Simulation summary

Hf3ZrCN3 (space group Pm-3m, cubic) by GGA-PBEsol -> lowest zone-centre optic mode frequency (negative when imaginary) 153.3 1/cm, mean linear expansion coefficient α at 300 K 5.826 10⁻⁶/K, Gruneisen gamma at 300 K 1.757, molar heat capacity at constant pressure and 300 K 157.28 J/(mol K), entropy at 298.15 K 161.20 J/(mol K)
Sr7Al10 (space group R-3m) by r2SCAN meta-GGA -> energy above the hull (EAH) 0.0 meV atom⁻¹, cohesive energy (E_coh) 3.14 eV/atom, D(EF) 0.32 per eV per atom, bare linear specific-heat coefficient γb 12.9 mJ/(mol K²), mass density 3.12 g cm⁻³
HfCuAuAl (space group F-43m, cubic) by r2SCAN meta-GGA -> energy above the hull (EAH) 76 meV atom⁻¹, cohesive energy (E_coh) 4.73 eV/atom, D(EF) 0.28 per eV per atom, bare linear specific-heat coefficient γb 2.68 mJ/(mol K²), mass density 11.85 g cm⁻³, formation energy with SOC -0.439 eV/atom
NaNbS2 (space group P63/mmc, hexagonal) by r2SCAN meta-GGA -> constant-volume heat capacity at 50 K 12.0 J/(mol K), constant-volume heat capacity at 100 K 42.0 J/(mol K), constant-volume heat capacity at 200 K 76.0 J/(mol K), constant-volume heat capacity at 298 K 87.6 J/(mol K), constant-volume heat capacity at 600 K 96.4 J/(mol K), constant-volume heat capacity at 1000 K 98.4 J/(mol K)
NbCoAs (space group Pnma) by r2SCAN meta-GGA -> energy above the hull (EAH) 32 meV atom⁻¹, cohesive energy (E_coh) 5.17 eV/atom, D(EF) 0.40 per eV per atom, bare linear specific-heat coefficient γb 2.85 mJ/(mol K²), mass density 9.01 g cm⁻³
Y8Al3Ge9 (space group C2/m, monoclinic) by r2SCAN meta-GGA -> energy above the hull (EAH) 12 meV atom⁻¹, cohesive energy (E_coh) 4.75 eV/atom, D(EF) 0.43 per eV per atom, bare linear specific-heat coefficient γb 20.4 mJ/(mol K²), mass density 5.60 g cm⁻³
NaHgBeInTe4 (space group I-4) by a learned potential, harmonic, on a structure that the potential relaxed and DFT didn't -> MLIP ratio of the top to the bottom of the first phonon gap (1 if gapless) 1.14, zero-point energy from a machine-learned potential 27.5 meV atom⁻¹, vibrational entropy at 298 K by a learned potential 337.6 J/(mol K)
Co3AgAl3 (space group I4mm, tetragonal) by PBEsol+DMFT -> γ 81.62 mJ/(mol K²)